Simulation summary

compound, space group, functional, vib. free energy (50 K) [meV per atom], vib. free energy (100 K) [meV per atom], vib. free energy (200 K) [meV per atom], vib. free energy (298 K) [meV per atom], vib. free energy (600 K) [meV per atom], vib. free energy (1000 K) [meV per atom]
FeTi2O2(PO4)2, P21/c, r2SCAN+U, 88, 87, 80, 67, -6, -154